{"formula": "Fe6 Mo1 Ti5", "sg": "Immm", "xc": "EAM (force field)", "unit-cell volume (24 atoms) [Å³]": 335.3}
{"formula": "TiTa11WSi3B14", "sg": "Pmmn", "xc": "DFT-r2SCAN", "unit-cell volume [Å³]": 660.0, "number of formula units Z": 2}
{"formula": "Ag2 Ca1 Y1", "sg": "P4/mmm", "xc": "DFT-r2SCAN", "unit-cell volume (4 atoms) [Å³]": 96.56}
{"formula": "ordered CuI0.75Cl0.25", "sg": "P-43m", "xc": "DFT-r2SCAN", "unit-cell volume (8 atoms) [Å³]": 201.6}
{"formula": "HfWN2", "sg": "P-6m2", "xc": "DFT (LDA)", "unit-cell volume [Å³]": 42.15, "number of formula units Z": 1, "volume per atom [Å³]": 10.54}
{"formula": "C3 Ge1 Si4", "sg": "Cm", "xc": "DFT-r2SCAN", "unit-cell volume [Å³]": 206.3, "number of atoms in the cell": 16}
{"formula": "Au1 Pd2 Zn3", "sg": "P4/mmm", "xc": "optB86b-vdW", "unit-cell volume (6 atoms) [Å³]": 88.00}
{"formula": "Cu2 Sn3", "sg": "P-3m1", "xc": "AM05", "unit-cell volume [Å³]": 102.9, "number of formula units Z": 1}